Crystal  Symmetry  Method  Result
CsAuS2  P4/mbm  HSE06  unit cell volume 240.0 Å³; number of formula units Z 2
Mg2Ga9Al  P4/mmm  r2SCAN  unit cell volume (12 atoms) 211.4 Å³; volume per atom 17.62 Å³
As1 Sc5 Te5  C2/m, no. 12  r2SCAN+rVV10  unit cell volume (Z = 2) 572.7 Å³; volume per atom 26.03 Å³
cubic BaNbO3  -  SCAN+rVV10  unit cell volume (Z = 1) 68.29 Å³; volume per atom 13.66 Å³
Co2 O13 Ta4  C2/m, no. 12  r2SCAN+U  unit cell volume (Z = 2) 496.7 Å³
Sr2CoAuP2  P-6m2  PBEsol  unit cell volume 126.3 Å³; number of formula units Z 1
2H-AgCoO2  -  PET-OMat-S (machine-learned potential)  unit cell volume 89.27 Å³; number of atoms in the cell 8
P2 Se1 Ti3  P63/mmc, no. 194  r2SCAN  unit cell volume (12 atoms) 194.9 Å³; volume per atom 16.24 Å³
Ag2LiAsTe2Se2  C2  PBEsol  unit cell volume 430.2 Å³; number of formula units Z 2
Al1 Ga1 P2  P-4m2, no. 115  PBE+D4  unit cell volume (8 atoms) 161.4 Å³
Cu3AsO4  P-3m1  r2SCAN  unit cell volume (Z = 2) 196.8 Å³
Br1 F1 I1 Pu1  R3m, no. 160  r2SCAN+rVV10  unit cell volume (hexagonal axes) 331.7 Å³; number of atoms in the cell 12; volume per atom 27.64 Å³
C5H16N2O11S2U  P-1, no. 2  r2SCAN+rVV10  unit cell volume 646.0 Å³; number of formula units Z 2; volume per atom 8.730 Å³
NaCl-type HfB  -  PBEsol  unit cell volume 109.7 Å³; number of atoms in the cell 8
tetragonal HfO2  -  PBEsol  unit cell volume 65.73 Å³; number of formula units Z 2
rock-salt InSe  Fm-3m  PBEsol  unit cell volume (8 atoms) 196.1 Å³; volume per atom 24.51 Å³
Hf1 N2 O8 Sr1  P-3, no. 147  PBEsol  unit cell volume (12 atoms) 136.5 Å³
MnFe3Ni12  P4/mmm  r2SCAN  unit cell volume (16 atoms) 174.9 Å³
Si2 Sn1  Imm2, no. 44  LDA  unit cell volume 285.9 Å³; number of atoms in the cell 12
Bi1 Li2 Pd2  R-3m, no. 166  r2SCAN  unit cell volume (hexagonal axes) 251.2 Å³; number of atoms in the cell 15
hcp Re  P63/mmc  LDA  unit cell volume (2 atoms) 28.49 Å³
Hf2 Nb1 O8 V1  Cmm2, no. 35  PET-OMat-S (machine-learned potential)  unit cell volume (24 atoms) 292.7 Å³
K3 O9 Pa2 Th1  P-3m1, no. 164  r2SCAN  unit cell volume 255.8 Å³; number of atoms in the cell 15; volume per atom 17.05 Å³
Bi1 O2  P2/c, no. 13  r2SCAN+D4  unit cell volume (12 atoms) 172.6 Å³; volume per atom 14.38 Å³